First-principles data

DFT (PBEsol) run on CaNbBi2O8 [Cmmm] finished: volume of the unit cell = 331.6 Å³, number of atoms in the cell = 24
DFT (r2SCAN) run on Ca1 O3 Zn2 [Pmn2₁] finished: unit cell volume (Z = 2) = 152.5 Å³
PET-OMat-S (machine-learned potential) run on Bi1 Pr1 Se3 [Cmcm] finished: cell volume V = 575.8 Å³, number of atoms in the cell = 20
DFT (PBEsol) run on distrontium germanide [Fm-3m] finished: cell volume = 435.1 Å³, number of formula units Z = 4
r2SCAN+U+rVV10 run on α-FeC₂O₄·2H₂O finished: volume of the unit cell (52 atoms) = 475.3 Å³
hybrid DFT (HSE06) run on cubic perovskite barium metasilicate finished: volume of the conventional unit cell = 53.75 Å³, number of atoms in the cell = 5
DFT (r2SCAN) run on Al8 Mg1 Y3 [P3m1] finished: unit cell volume (12 atoms) = 237.0 Å³
DFT (r2SCAN) run on TlBS2 [R-3m] finished: volume of the conventional unit cell (hexagonal axes, Z = 18) = 1541 Å³, volume per atom = 21.40 Å³
DFT (r2SCAN) run on Ca1 O6 Sn1 Sr1 Zr1 [F-43m] finished: cell volume V (Z = 4) = 544.3 Å³
PET-OMat-S (machine-learned potential) run on Ge2 Mn1 Se1 Te2 [Immm] (remark: not the ground state) finished: volume of the unit cell (Z = 2) = 299.9 Å³
r2SCAN+rVV10 run on Cs1 In3 Pt2 [P-3m1] finished: unit-cell volume = 163.1 Å³, number of formula units Z = 1
AM05 run on dizirconium carbide [R-3m] finished: conventional cell volume (hexagonal axes, Z = 3) = 151.4 Å³
DFT (PBE) run on Cu2 Mg1 O3 [Imm2] finished: volume of the conventional unit cell (Z = 2) = 142.4 Å³
SevenNet-0 (machine-learned potential) run on Pd1 Pt1 Ta6 [P4/mmm] finished: unit cell volume (8 atoms) = 140.3 Å³
DFT (r2SCAN) run on KAg2ZnF5 [Immm] finished: volume of the unit cell = 264.6 Å³, number of formula units Z = 2
r2SCAN+rVV10 run on Sn2WO7 [P1] finished: unit cell volume (Z = 4) = 478.0 Å³, volume per atom = 11.95 Å³
Stillinger-Weber (force field) run on CdHg2S3 [P3m1] finished: cell volume V (6 atoms) = 150.2 Å³
EAM (force field) run on cobalt monoaluminide [P-3m1] finished: unit cell volume (6 atoms) = 82.34 Å³, volume per atom = 13.72 Å³
SevenNet-l3i5 (machine-learned potential) run on PdNi [P-3m1] finished: volume of the unit cell (Z = 2) = 54.40 Å³
OFR2 run on Se4 Ti1 W1 [Cmmm] finished: volume of the unit cell = 259.6 Å³, number of atoms in the cell = 12
DFT-LDA run on Pb1 Y2 [P4/nmm] finished: volume of the conventional unit cell (Z = 2) = 167.0 Å³
DFT (r2SCAN) run on wurtzite indium monoarsenide [P6₃mc] finished: unit cell volume = 114.0 Å³, number of atoms in the cell = 4, volume per atom = 28.51 Å³
DFT (PBEsol) run on Sb2 V3 [R-3m] finished: volume of the conventional unit cell (hexagonal axes) = 532.5 Å³, number of formula units Z = 6
AM05 run on Cu4TiTe4 [I-42m] finished: cell volume V = 418.8 Å³, number of formula units Z = 2, volume per atom = 23.27 Å³